crystal & space group & functional & result \\
\hline
La2Zn2N3 & C2/m & r2SCAN & shear modulus 78.3 GPa; Young's modulus 195 GPa; Poisson ratio 0.25; density 7.01 g/cm³; hydrostatic bulk modulus 128 GPa; universal anisotropy index 0.04 \\
double perovskite Sr$_2$NdSbO$_6$ & - & r2SCAN & rms displacement at 298 K (Sr, a) 0.088 Å; rms displacement at 298 K (Sr, b) 0.087 Å; rms displacement at 298 K (Sr, c) 0.089 Å; rms displacement at 298 K (Nd, a) 0.068 Å; rms displacement at 298 K (Nd, b) 0.066 Å; rms displacement at 298 K (Nd, c) 0.069 Å \\